First-principles data

[r²SCAN+rVV10] PbAl2Ge2O8 (P-3): magnetic moment per atom = 0.00 μB per atom
[DFT-r2SCAN] Cu₂NbO₄F (P4/nmm, No. 129): magnetic moment per atom = 0.00 μB per atom
[DFT-r2SCAN] Ti4CuGa7Al4 (Immm): magnetic moment per atom = 0.00 μB per atom
[r²SCAN+rVV10] MnPt₃Te₈ (R-3m, No. 166): magnetic moment per atom = 0.27 μB per atom
[DFT-HSE06] RbZnTiOF₅ (Imma, No. 74): magnetic moment per atom = 0.00 μB per atom
[DFT-r2SCAN] NiPd₅Se (P4/mmm, No. 123): magnetic moment per atom = 0.00 μB per atom
[DFT (LDA)] LiIn₂S₄ (Fd-3m, No. 227): magnetic moment per atom = 0.00 μB per atom
[r²SCAN+U] RbFeSbF6 (P1): magnetic moment per atom = 0.44 μB per atom
[DFT-r2SCAN] LiPa₅S₈ (C2, No. 5): magnetic moment per atom = 0.00 μB per atom
[DFT-r2SCAN] HoPdSn (Pnma, No. 62) (remark: 4f moments left out): magnetic moment per atom = 0.00 μB per atom
[DFT-r2SCAN] NiRh₄Ga₃ (R-3m, No. 166): magnetic moment per atom = 0.19 μB per atom
[r²SCAN+U] inverse spinel NiGa₂O₄ (P4₁22, No. 91): magnetic moment per atom = 0.00 μB per atom